DFT results

crystal; symmetry; case; theory; longest center-to-vertex distance in the P coordination polyhedron [Å]; relative change in volume ΔV/V0 [%]
ordered In₀.₇₅Al₀.₂₅P₀.₂₅As₀.₇₅; Pmm2; under 2 GPa; hybrid DFT (HSE06); 2.548; -2.837